Within a thermal average over PBEsol's bands (fitted to HSE06's), LuHSe (P63/mmc) (carriers: holes) is found to have a valence-band conductivity effective mass based on HSE06 bands of 0.246 m₀.